DFT results

compound, space group, system, method, remark, most positive stable net charge [e], lowest stable q [e]
hexagonal GaN, -, Mg-F pair (Mg_Ga–F_i), HSE06, Mg_Ga–F_i can rearrange into a lower defect; shallow levels aren't counted, 0, -2
diamond cubic Si, Fd-3m, Bi-Se pair (Bi_Si–Se_Si), HSE06, shallow levels aren't counted, 1, 0